Computed values

Q: What does r²SCAN give for Mg5Rh2 (Ibam)?
A: The electronic DOS at the Fermi energy is 0.37 per eV per atom.

Task: estimate the r²SCAN result for 1:2 ordered perovskite Ba3MgNb2O9.
Answer: valence band edge slope dE_v/dT at 300 K with fixed lattice parameters 0.32 meV/K, VBM ZPR (fixed lattice) 266 meV and VBM renormalization at 300 K without thermal expansion 311 meV

Q: What does r2SCAN shifted to the HSE06 gap give for As1 Nb3 O24 P6 (R3)?
A: The zero-frequency electronic refractive index is 1.85, the high-frequency dielectric constant is 3.42, the 589 nm refractive index is 1.91, the Δn(λ → ∞) is 0.017, the birefringence value (Δn) at λ = 589 nm is 0.020 and the Abbe number (νd) is 17.

Q: What does r2SCAN+rVV10 and r2SCAN give for Ba1 Ga2 Se4 (I422)?
A: The stiffness matrix element C11 is 51.9 GPa, the stiffness matrix element C12 is 19.8 GPa, the stiffness matrix element C13 is 18.8 GPa, the stiffness matrix element C33 is 87.1 GPa, the stiffness matrix element C44 is 20.5 GPa and the stiffness matrix element C66 is 15.4 GPa.

Task: estimate the r²SCAN result for Ba2 O6 Sr1 U1 (P21/c) (temperature: 300 K).
Answer: phonon thermal conductivity in the a direction inside one 100 nm grain 1.4 W/(m·K), b-axis κph within one 100 nm crystallite 1.3 W/(m·K) and lattice thermal conductivity along the c axis within a single 100 nm grain 1.4 W/(m·K)

Q: What does r2SCAN+U+rVV10 give for Ag6 Br12 Ni1 (R-3)?
A: The compression modulus is 37 GPa.

Task: estimate the r2SCAN with HSE06 band edges result for vanadium incorporated on the tin sublattice in K4 O4 Sn1 (P-1) (remark: further charges may be stable; Its formation energy is below zero at every Fermi level, so either the crystal takes up this defect in bulk, or a competing phase that would limit it isn't listed).
Answer: number of singly occupied orbitals in the +1 charge state 0.00 and number of singly occupied orbitals in the 0 charge state 1

Task: estimate the r2SCAN+rVV10 result for Cd1 K2 S4 U1 (P2/m).
Answer: total magnetic moment per atom 0.25 μ_B/atom

Q: What does r2SCAN+SOC give for fluorine incorporated on the boron sublattice (F_B) in B1 W2 (I4/mcm) (1/8 substitution)?
A: The energy of substitution is 3.64 eV.

Q: What does r²SCAN give for Pd2 Pt5 Sc1 (I4/mmm) (remark: metallic, and in good metals electrons carry most of the heat)?
A: The Pugh ratio (K/G) is 2.85, the longitudinal sound velocity vL is 4.39 km s⁻¹, the vt is 2.15 km s⁻¹, the Debye velocity is 2.41 km s⁻¹, the TD is 288 K and the κL,min is 0.78 W/(m·K).

Task: estimate the r²SCAN result for B1 Cr1 Mn1 (C2/m).
Answer: stiffness matrix element C46 -17.8 GPa

Q: What does r²SCAN give for YZr4Ir5 (P4/mmm)?
A: The plasma frequency ωp is 4.75 eV, the vF,rms is 4.67 ×10⁵ m/s, the resistivity–mean free path product (ρλ) is 11.0 ×10⁻¹⁶ Ω m², the lowest free-carrier plasma energy is 2.26 eV, the largest principal value of ωp is 5.60 eV and the electrical resistivity times electron mean free path (ρ·λ) for transport along the best axis is 8.10 ×10⁻¹⁶ Ω m².

Q: What does r²SCAN give for Ru4 Ta1 V3 (R-3m)?
A: The per-atom electron population of the occupied Ta(5d) states is 3.8, the centroid of the occupied Ta 5d PDOS (EF = 0) is -3.82 eV, the per-atom electron population of the occupied V(3d) states is 3.8, the centroid of the occupied V 3d PDOS (EF = 0) is -2.51 eV, the per-atom electron population of the occupied Ru(4d) states is 7.3 and the centroid of the occupied Ru 4d PDOS (EF = 0) is -3.50 eV.

Task: estimate the GGA-PBEsol result for Rb2HOBr (P21/m) (-0.5% uniaxial strain along [001]).
Answer: mean atomic volume 25.5 Å^3/atom

Task: estimate the r²SCAN result for a substitutionally disordered alloy of V0.233Ta0.767B (Cmcm).
Answer: mixing energy 33.8 meV/atom, solid-solution interaction parameter W 0.378 eV per shared site, ρ_calc 12.45 g cm⁻³ and relative volume of mixing ΔV_mix/V_Vegard 0.9 %

Q: What does HSE give for TlZnScSe3 (P63mc)?
A: The total magnetic moment per atom is 0.00 μ_B/atom.

Task: estimate the r²SCAN result for Al2Zr3O6(BO3)2 (R-3).
Answer: total magnetic moment per atom 0.00 μ_B/atom

Task: estimate the r²SCAN result for In1 Mg2 N4 Ta1 (I-42m).
Answer: formation enthalpy -0.95 eV atom⁻¹

Q: What does GGA-PBEsol give for C1 F1 La1 N2 (P21/m)?
A: The mean high-frequency relative permittivity is 4.410 and the direction-averaged n(0) is 2.100.

Task: estimate the r2SCAN+U and HSE06 result for ordered inverse spinel Mg2MnO4.
Answer: stiffness matrix element C11 292 GPa, stiffness matrix element C12 80.5 GPa, stiffness matrix element C13 133 GPa, stiffness matrix element C33 221 GPa, stiffness matrix element C44 108 GPa and stiffness matrix element C66 56.4 GPa

Q: What does r²SCAN give for TiNiGe (Pnma)?
A: The phonon free energy at 50 K is 39 meV/atom, the phonon free energy at 100 K is 37 meV/atom, the phonon free energy at 200 K is 24 meV/atom, the phonon free energy at 298 K is 1 meV/atom, the phonon free energy at 600 K is -112 meV/atom and the phonon free energy at 1000 K is -321 meV/atom.

Q: What does r²SCAN give for C3 Ga1 N1 Si3 (Pm)?
A: The one-dimensional rms displacement of Ga atoms at 298 K is 0.054 Å, the one-dimensional rms displacement of Si atoms at 298 K is 0.050 Å, the one-dimensional rms displacement of C atoms at 298 K is 0.055 Å and the one-dimensional rms displacement of N atoms at 298 K is 0.056 Å.

Q: What does r²SCAN give for BaCu2F8 (C2)?
A: The upper bound on the polar well depth is -5.4 meV/atom and the nonpolar reference energy per atom above the polar state is 217 meV/atom.

Task: estimate the r²SCAN result for SrAg2GeS4 (I-42m).
Answer: ρ_calc 4.64 g cm⁻³, E_compound − E_competing phases -19 meV/atom and E_coh 3.78 eV atom⁻¹
When SrAg2GeS4 (I-42m) is measured, the density is 4.688 g/cm³ (tetragonal, calculated from X-ray cell).